Calculated properties

stannite Cu$_{2}$BeSnS$_{4}$ by r²SCAN -> unit cell volume (16 atoms) 293.0 Å³
La$_{3}$SbO$_{3}$F$_{3}$ (R$\bar{3}$m) by r2SCAN+D4 -> unit cell volume (hexagonal axes) 1087 Å³, number of formula units Z 6
Ca2Ni3CuGe4 (P-4m2) by r²SCAN -> unit cell volume (Z = 1) 163.5 Å³
Sr2ScO3F (P4/nmm) by HSE -> unit cell volume (Z = 2) 210.7 Å³
In$_{4}$Sn$_{3}$ (P2$_{1}$/m) by r²SCAN -> unit cell volume 380.5 Å³, number of atoms in the cell 14
NiAs-type NbS (P63/mmc) by r²SCAN -> unit cell volume 62.37 Å³, number of formula units Z 2
hexagonal tungsten monocarbide by PET-OMat-S (machine-learned potential) -> unit cell volume (2 atoms) 21.15 Å³
rock-salt GaP (Fm-3m) by PET-OMat-S (machine-learned potential) -> unit cell volume 137.5 Å³, number of formula units Z 4
HfTi$_{3}$O$_{8}$ (C222) by MACE-MPA-0 (machine-learned potential) -> unit cell volume 297.5 Å³, number of formula units Z 2, volume per atom 12.40 Å³
ordered Mg$_{0.5}$Zn$_{1.5}$CoSi (P3m1) by PET-OMat-S (machine-learned potential) -> unit cell volume 111.2 Å³, number of atoms in the cell 8
NaGaP (C2/m) by HSE -> unit cell volume 258.4 Å³, number of formula units Z 4
CuFeSeS (P2) by r²SCAN -> unit cell volume (8 atoms) 161.7 Å³